{"formula": "GaN (gallium nitride)", "case": "F–vacancy defect pair (Fᵢ–V_Ga)", "xc": "HSE06", "remark": "v_Ga–F_i(-4) may not be converged; v_Ga–F_i can rearrange into a lower defect; shallow levels aren't counted", "lowest stable charge state q_min [e]": -4}
{"formula": "monoclinic HfO₂", "case": "Li–Mg defect pair (Liᵢ–Mg_Hf)", "xc": "HSE06", "remark": "shallow levels aren't counted", "lowest stable charge state q_min [e]": -1}